Calculated properties

Task: estimate the r2SCAN result for rhombohedral Na4InIr3S8 (R-3m).
Answer: electron effective mass 0.49 mₑ

Q: What does r2SCAN give for lanarkite-type Pb2MoO5?
A: The electron effective mass is 1.10 mₑ.